r2SCAN+U+rVV10 run on monoclinic TlCdVCl6 [C2/c] finished: mean energy of the filled vanadium 3d states measured from the valence band edge = -1.82 eV, Cl 3p electron count per atom (filled states) = 5.5, mean energy of the filled chlorine 3p states measured from the valence band edge = -2.35 eV
GFN1-xTB (tight binding) run on trigonal In4P3As [P3m1], +2.4% uniaxial strain along [0001] finished: lowest optical phonon frequency at Γ (imaginary shown as negative) = 31.40 cm^-1
r2SCAN run on Ni dissolved in Pt at 400 K finished: grain-boundary segregation free energy ΔG_seg = -0.047 eV, ΔE_seg (deepest site) = -0.149 eV, ΔV per solute atom = -3.581 Å3
r2SCAN run on monoclinic CaPt2Sn2 [P21/m] finished: width of the hyperbolic region = 0.00 eV, absorptive part ε2 of the interband dielectric function averaged from 800 to 2500 nm = 42
r2SCAN run on orthorhombic HfRhSi [Pnma] finished: formation energy = -1.12 eV per atom
HSE06 + SOC run on K5CuSb2 [R-3m], electrons finished: thermopower at 900 K for a doping level of 1e+18 cm⁻³ = -469 μV/K, thermopower at 900 K for a doping level of 1e+19 cm⁻³ = -281 μV/K, thermopower at 900 K for a doping level of 1e+20 cm⁻³ = -160 μV/K
r2SCAN run on monoclinic Sc6AuP2Se3 [C2/m] finished: mean Bader charge on scandium atoms = 1.65 e, mean Bader charge on gold atoms = -1.79 e, mean Bader charge on phosphorus atoms = -1.91 e, mean Bader charge on selenium atoms = -1.44 e
r2SCAN's bands fitted to HSE06's (with spin-orbit coupling) run on orthorhombic Sn3Ge [Pmn21], temperature: 300, bands: hse06, doping: 20 finished: signed HSE06+SOC energy gap of the underlying bands (negative = overlap) = 0.06 eV
r2SCAN run on tetragonal Mn6FeCo [P4/mmm] finished: theoretical density = 7.24 g/cm3, decomposition energy (negative if stable) = 59 meV atom⁻¹, cohesive energy per atom = 3.62 eV per atom, density of states at the Fermi energy = 0.35 per eV per atom
r2SCAN run on cubic Ba2ThIrO6 [Fm-3m] finished: Ba 5d partial density of states at the Fermi level per eV per Ba atom = 0.067, Th 6d partial density of states at the Fermi level per eV per Th atom = 0.046, Th 5f partial density of states at the Fermi level per eV per Th atom = 0.12, Ir 5d partial density of states at the Fermi level per eV per Ir atom = 2.52, O 2p partial density of states at the Fermi level per eV per O atom = 0.21
r2SCANh run on trigonal TlScCdF6 [P312], on the lattice of CsScCdF6 finished: computed band gap = 6.22 eV
r2SCAN run on hexagonal Mn4ZnSiC2 [P-6m2] finished: volume per atom = 10.9 Å³/atom
r2SCAN+rVV10 run on cubic Sc2Hg2O [Fd-3m], (331)-oriented surface finished: surface energy σ = 1.11 J m⁻²
r2SCAN run on monoclinic Ba3YPtRuO9 [C2/m] finished: Curie-Weiss temperature θCW = -177 K
r2SCAN+rVV10 run on rhombohedral Th2H2SeS2 [R-3m] finished: me* in the ab plane = 0.73 m_0, conduction-band effective mass along c = 1.8 m_0
r2SCAN+rVV10 run on K4FeSe4 [P42/nmc] finished: mean Bader charge on potassium atoms = 0.80 e, mean Bader charge on iron atoms = 0.96 e, mean Bader charge on selenium atoms = -1.04 e
r2SCAN+rVV10 run on trigonal NaTlTeBr6 [P-31c] finished: energy above the convex hull = 44 meV atom⁻¹, cohesive energy per atom = 2.47 eV per atom, theoretical density = 4.41 g/cm3, formation energy with SOC = -0.787 eV per atom
r2SCAN run on trigonal Cr5S6, neutral V_S, S-rich finished: ΔEf without atomic relaxation = 2.83 eV, net magnetic moment change Δμ = 0.6 μ_B
Boltzmann equation in r2SCAN+rVV10, with Ge's mass set to 114.8 run on tetragonal CdIn2GeN4 [I-42m], temperature: 300, grain: 20, mass of: Ge, mass: 114.8 finished: direction-averaged κL (20 nm grains, 300 K, r²SCAN phonon BTE, one element's mass changed) = 6.55 W/(m K)
r2SCAN run on orthorhombic NbPt2 [Immm] finished: lowest optical phonon frequency at Γ (imaginary shown as negative) = 104.8 cm^-1, dimensionless electron–phonon coupling λel-ph = 0.427, electron MFP at room temperature = 8.376 nm
r2SCAN + SOC run on monoclinic CaPb2UO6 [P21/c], holes finished: thermopower at 900 K for a doping level of 1e+18 cm⁻³ = 741 μV/K, thermopower at 900 K for a doping level of 1e+19 cm⁻³ = 543 μV/K, thermopower at 900 K for a doping level of 1e+20 cm⁻³ = 346 μV/K, thermopower at 900 K for a doping level of 1e+21 cm⁻³ = 156 μV/K
optB88-vdW run on tetragonal Sr2Pd3CuZn4 [P-4m2], Au_Zn (site 3 of 3), 25% Au finished: density of states N(E) averaged over approximately EF ± 0.4 eV = 0.346 states/eV per atom
r2SCAN run on tetragonal VPt8 [I4/mmm], (211)-oriented surface finished: vacuum work function = 5.08 eV
HSE06 run on delafossite LaCuO2, +1.2% biaxial strain in the (0001) plane finished: lowest optical phonon frequency at Γ (imaginary shown as negative) = 113.4 cm^-1